Calculated properties

Within DFT (PBEsol), orthorhombic strontium lead hafnium oxide SrPbHf<sub>2</sub>O<sub>6</sub> (Imm2, No. 44) is found to have a n<sub>avg</sub> (long-wavelength limit, mean over directions) of 2.322.